Q: What does r2SCAN+rVV10 give for La4CBiSb [Cmcm]?
A: The states at the Fermi level is 0.55 per eV per atom.

Q: What does r2SCAN+rVV10 give for 2H-NbS2?
A: The states at the Fermi level is 0.63 per eV per atom.

Task: estimate the r2SCAN result for NiHf4S8 [C2/m].
Answer: states at the Fermi level 0.25 per eV per atom

Task: estimate the r2SCAN+U result for rubidium vanadium tungsten oxide (RbV2WO8) [C2/m].
Answer: states at the Fermi level 0.077 per eV per atom

Task: estimate the r2SCAN+rVV10 result for sodium tantalum telluride (NaTa2Te4) [C2/m].
Answer: states at the Fermi level 0.37 per eV per atom

Q: What does r2SCAN+rVV10 give for La8SiTe4S3 [R-3m]?
A: The states at the Fermi level is 0.47 per eV per atom.

Task: estimate the r2SCAN result for lanthanum nickel gallium phosphide (La2Ni4GaP3) [P-4m2].
Answer: states at the Fermi level 0.49 per eV per atom

Task: estimate the r2SCAN result for the V-Mo-Fe compound V4MoFe [P4/mmm].
Answer: states at the Fermi level 0.61 per eV per atom

Q: What does r2SCAN give for ScIr4ZnGa2 [P4/mmm]?
A: The states at the Fermi level is 0.16 per eV per atom.

Q: What does r2SCAN+rVV10 give for silver tin selenide (Ag3Sn3Se8) [R-3m]?
A: The states at the Fermi level is 0.46 per eV per atom.

Task: estimate the r2SCAN result for scandium tantalum nitride (Sc2TaN3) [Pnma].
Answer: states at the Fermi level 0.25 per eV per atom

Task: estimate the r2SCAN result for rhodium copper indium boride (Rh2CuInB) [P4/mmm].
Answer: states at the Fermi level 0.24 per eV per atom

Q: What does r2SCAN give for PdPtBi [C2/m]?
A: The states at the Fermi level is 0.51 per eV per atom.

Task: estimate the r2SCAN+rVV10 result for GeTe2 [Ibam].
Answer: states at the Fermi level 0.13 per eV per atom

Q: What does r2SCAN give for the Mn-Fe-Ga compound MnFe14Ga [Cmmm]?
A: The states at the Fermi level is 0.71 per eV per atom.

Q: What does r2SCAN give for the Mn-Fe-Pd compound MnFe2Pd9 [P4/mmm]?
A: The states at the Fermi level is 0.59 per eV per atom.

Task: estimate the r2SCAN result for MgZr4SnC2 [P-6m2].
Answer: states at the Fermi level 0.44 per eV per atom

Task: estimate the r2SCAN result for Ca6Ag2AuN [P21/c].
Answer: states at the Fermi level 0.30 per eV per atom

Q: What does r2SCAN+rVV10 give for yttrium tin selenide (YSn3Se6) [P21/m]?
A: The states at the Fermi level is 0.28 per eV per atom.

Q: What does r2SCAN give for the Co-Ni-Pd compound CoNi2Pd [R3m]?
A: The states at the Fermi level is 1.01 per eV per atom.

Task: estimate the r2SCAN result for CaRhO3 [P21/m].
Answer: states at the Fermi level 0.20 per eV per atom

Q: What does r2SCAN give for GaVAsO [P4/nmm]?
A: The states at the Fermi level is 0.23 per eV per atom.

Q: What does r2SCAN give for the Ca-Y-Au compound Ca3YAu4 [Im-3m]?
A: The states at the Fermi level is 0.64 per eV per atom.

Task: estimate the r2SCAN result for the Mn-Pd-Au compound MnPd2Au5 [Pbam].
Answer: states at the Fermi level 0.26 per eV per atom